Within r2SCAN+U, CsFePO4·6H2O in P1 is found to have a magnetic moment on the iron atom of 3.52 μB.